[r2SCAN meta-GGA] Dy₃GaTe₂ (space group Immm): mean atomic volume = 28.1 Å³/atom
[r2SCAN meta-GGA] Ca₃P₂Pd (space group Pnma): electron effective mass along the b axis = 0.93 m₀, electron mass parallel to the c-axis = 0.93 m₀, conduction-band effective mass along a = 1.4 m₀
[r2SCAN meta-GGA] RbPuO4 (space group P21/c): CBM effective mass = 3.90 m₀
[r2SCAN + SOC] Sr2SnBiP (space group P21/m) (remark: The undoped crystal's own electrons and holes change the coefficient by 10 μV/K or more up to 10¹⁹ per cm³ at 600 K and up to 10²⁰ at 900 K, and the second set's often at heavier doping and lower temperature too. Those values, of which some even have their sign reversed, hang on the gap, and on giving electrons and holes the same relaxation time. r2SCAN usually makes a gap too narrow. HSE06 gives these bands a gap of 0.40 eV): thermopower S (undoped, T = 300 K) = -341 μV K⁻¹, thermopower S (undoped, T = 600 K) = -231 μV K⁻¹, thermopower S (undoped, T = 900 K) = -186 μV K⁻¹
[r2SCAN+rVV10 with HSE06 band edges] AgBiP₂S₆ (space group P1̄), sulfur monovacancy, Wyckoff position 2i (0.18, 0.82, 0.08), at the chemical potential limit that most favours the defect (remark: further charges may be stable): formation energy with the Fermi level at midgap = 0.87 eV
[r2SCAN meta-GGA] HgMg₂Pd₃ (space group Cmmm): intraband plasma frequency = 6.00 eV, root mean square (RMS) electron velocity on the Fermi surface = 9.87 ×10⁵ m/s, ρ0λ product = 14.2 ×10⁻¹⁶ Ω m², minimum unscreened plasma frequency = 5.18 eV, maximum Drude plasma frequency = 7.20 eV, ρ0λ along the best axis = 10.2 ×10⁻¹⁶ Ω m²
[HSE06 hybrid DFT] B₄MgSi (space group P6/mmm): calculated bandgap = 0.00 eV
[r2SCAN+rVV10] I-42d CuInSe2(110) on I-42d ZnSnAs2(110): W_sep = 1.32 J/m², closest atomic contact across the interface = 2.35 Å, interfacial dipole shift = 0.0753 eV